hexagonal intermetallic Mg$_{2}$CoGa$_{3}$ in P6$_{3}$/mmc by r2SCAN + SOC → magnetic anisotropy constant K 0.33 MJ/m³, magnetocrystalline anisotropy energy 0.19 meV per magnetic atom
tetragonal intermetallic MnPt$_{9}$Cu$_{2}$ in P4/mmm by r2SCAN + SOC → magnetic anisotropy constant K -1.68 MJ/m³, magnetocrystalline anisotropy energy -1.8 meV per magnetic atom
orthorhombic intermetallic CoPt$_{3}$ in Pmmm by r2SCAN + SOC → magnetic anisotropy constant K 2.79 MJ/m³, magnetocrystalline anisotropy energy 1.0 meV per magnetic atom, μ₀H_a 11 T, magnetic hardness parameter 2.96, theoretical (BH)_max 79 kJ/m³, μ₀M_spin 0.63 T [lab value: CoPt3 (Pm-3m): saturation magnetisation 0.377 T; CoPt3 (phase not stated): magnetic anisotropy constant 0.38 MJ/m³ (uniaxial perpendicular Ku, polycrystalline MBE film grown on silica at 300 C)]
orthorhombic KMnPO$_{4}$·H$_{2}$O in Pmn2$_{1}$ by r2SCAN + SOC → magnetic anisotropy constant K 0.031 MJ/m³, magnetocrystalline anisotropy energy 0.023 meV per magnetic atom
MnRh4Al3 in I4/mmm by r2SCAN + SOC → magnetic anisotropy constant K -0.21 MJ/m³, magnetocrystalline anisotropy energy -0.14 meV per magnetic atom, μ₀M_spin 0.50 T
tetragonal intermetallic FeIr$_{4}$CuGa$_{2}$ in P4/mmm by r2SCAN + SOC → magnetic anisotropy constant K -5.36 MJ/m³, magnetocrystalline anisotropy energy -3.6 meV per magnetic atom, μ₀M_spin 0.48 T
YFe2Co9 in P4/mbm by r2SCAN + SOC → magnetic anisotropy constant K -0.57 MJ/m³, magnetocrystalline anisotropy energy -0.048 meV per magnetic atom, μ₀M_spin 1.65 T
rhombohedral V$_{3}$WTe$_{7}$Se in R3m by r2SCAN + SOC → magnetic anisotropy constant K -1.70 MJ/m³, magnetocrystalline anisotropy energy -1.1 meV per magnetic atom
Sc2Co3Sn in P63/mmc by r2SCAN + SOC → magnetic anisotropy constant K -0.72 MJ/m³, magnetocrystalline anisotropy energy -0.14 meV per magnetic atom, μ₀M_spin 0.44 T
tetragonal intermetallic Ti$_{2}$Co$_{2}$Ag in P4/mbm by r2SCAN + SOC → magnetic anisotropy constant K 0.21 MJ/m³, magnetocrystalline anisotropy energy 0.046 meV per magnetic atom
monoclinic intermetallic CoIr in C2/m by r2SCAN + SOC → magnetic anisotropy constant K 18.4 MJ/m³, magnetocrystalline anisotropy energy 2.9 meV per magnetic atom, μ₀H_a 40 T, magnetic hardness parameter 4.16, theoretical (BH)_max 266 kJ/m³, μ₀M_spin 1.16 T
tetragonal intermetallic Ca$_{2}$FeIr$_{3}$Ga$_{4}$ in P-4m2 by r2SCAN + SOC → magnetic anisotropy constant K 1.28 MJ/m³, magnetocrystalline anisotropy energy 1.4 meV per magnetic atom, μ₀M_spin 0.15 T
triclinic C$_{6}$H$_{14}$Cl$_{2}$FeNO$_{5}$ in P-1 by r2SCAN + SOC → magnetic anisotropy constant K 0.15 MJ/m³, magnetocrystalline anisotropy energy 0.27 meV per magnetic atom
trigonal tungsten molybdenum chloride (WMo$_{2}$Cl$_{12}$) in P-31m by r2SCAN + SOC → magnetic anisotropy constant K 0.058 MJ/m³, magnetocrystalline anisotropy energy 0.068 meV per magnetic atom
tetragonal intermetallic V$_{2}$MoRu$_{3}$ in P4/mmm by r2SCAN + SOC → magnetic anisotropy constant K 0.052 MJ/m³, magnetocrystalline anisotropy energy 0.014 meV per magnetic atom, μ₀M_spin 0.08 T
tetragonal calcium chromium copper arsenide (CaCrCuAs$_{2}$) in I-4m2 by r2SCAN + SOC → magnetic anisotropy constant K 0.10 MJ/m³, magnetocrystalline anisotropy energy 0.061 meV per magnetic atom, μ₀H_a 0.70 T, magnetic hardness parameter 0.98, theoretical (BH)_max 27 kJ/m³, μ₀M_spin 0.37 T
tetragonal nickel platinum antimonide (NiPt$_{5}$Sb) in P4/mmm by r2SCAN + SOC → magnetic anisotropy constant K 0.27 MJ/m³, magnetocrystalline anisotropy energy 0.19 meV per magnetic atom
hexagonal cobalt nickel arsenide (Co$_{6}$NiAs$_{4}$) in P-6m2 by r2SCAN + SOC → magnetic anisotropy constant K -0.79 MJ/m³, magnetocrystalline anisotropy energy -0.17 meV per magnetic atom, μ₀M_spin 0.20 T
LaYRu4 in R3m by r2SCAN + SOC → magnetic anisotropy constant K 0.66 MJ/m³, magnetocrystalline anisotropy energy 0.15 meV per magnetic atom
triclinic ZnCrSiO$_{5}$ in P-1 by r2SCAN + SOC → magnetic anisotropy constant K 0.057 MJ/m³, magnetocrystalline anisotropy energy 0.030 meV per magnetic atom, μ₀M_spin 0.27 T
monoclinic intermetallic Fe$_{2}$Pd$_{6}$Ga in C2/m by r2SCAN + SOC → magnetic anisotropy constant K 0.34 MJ/m³, magnetocrystalline anisotropy energy 0.14 meV per magnetic atom, μ₀H_a 1.3 T, magnetic hardness parameter 0.96, theoretical (BH)_max 93 kJ/m³, μ₀M_spin 0.68 T
monoclinic intermetallic Co$_{2}$Ni$_{3}$Ir in C2/m by r2SCAN + SOC → magnetic anisotropy constant K 5.28 MJ/m³, magnetocrystalline anisotropy energy 0.45 meV per magnetic atom, μ₀H_a 11 T, magnetic hardness parameter 2.22, theoretical (BH)_max 268 kJ/m³, μ₀M_spin 1.16 T
orthorhombic yttrium iron carbide (Y$_{3}$FeC$_{4}$) in Immm by r2SCAN + SOC → magnetic anisotropy constant K 0.46 MJ/m³, magnetocrystalline anisotropy energy 0.32 meV per magnetic atom
rhombohedral intermetallic V$_{6}$Fe$_{7}$ in R-3m by r2SCAN + SOC → magnetic anisotropy constant K 0.45 MJ/m³, magnetocrystalline anisotropy energy 0.041 meV per magnetic atom, μ₀H_a 1.9 T, magnetic hardness parameter 1.30, theoretical (BH)_max 67 kJ/m³, μ₀M_spin 0.58 T